We ran DFT-HSE06 on TiVIn [I4mm] (remark: another spin order may be lower) and found that its total spin moment per formula unit is 1.82 μB. We ran DFT-r2SCAN on Fe2RuPd [Fm-3m, #225] and found that its total spin moment per formula unit is 0.00 μB. We ran DFT-r2SCAN on Nb3Mo [Fm-3m, #225] and found that its total spin moment per formula unit is 0.00 μB. When Mg3ZnO4 [I4/mmm] is calculated with DFT-r2SCAN, the total spin moment per formula unit is 0.00 μB. We ran r²SCAN+D4 on Bi2CdZnO4Cl2 [Pm, #6] and found that its total spin moment per formula unit is 0.00 μB. When Ga17AlO18(AsO4)6 [P1, #1] is calculated with r²SCANh, the total spin moment per formula unit is 0.00 μB. When SrW3 [P2_1/m, #11] is calculated with DFT-r2SCAN, the total spin moment per formula unit is 0.00 μB. When La4AsO4I [Cmmm, #65] is calculated with r²SCAN+rVV10, the total spin moment per formula unit is 0.00 μB. We ran r²SCAN-L on Pd2MnGa [Fm-3m] (remark: another spin order may be lower) and found that its total spin moment per formula unit is 4.20 μB. We ran DFT-r2SCAN on Ta4CN3 [P-6m2, #187] and found that its total spin moment per formula unit is 0.00 μB. We ran r²SCAN+U on Sr2ScMoO6 [C2/m, #12] and found that its total spin moment per formula unit is 0.00 μB. We ran DFT (LDA) on ScCo4Sb2 [P4_2/mnm, #136] and found that its total spin moment per formula unit is 3.40 μB. We ran r²SCAN+U on NbVMoO6 [C2/c, #15] and found that its total spin moment per formula unit is 4.00 μB. We ran DFT-r2SCAN on Cu3FePdO8 [Cm] and found that its total spin moment per formula unit is 0.00 μB. We ran DFT-r2SCAN on GdOBr [P-6m2] and found that its total spin moment per formula unit is 0.00 μB. When calcio-olivine (Ca2SiO4) is calculated with DFT-r2SCAN, the total spin moment per formula unit is 0.00 μB.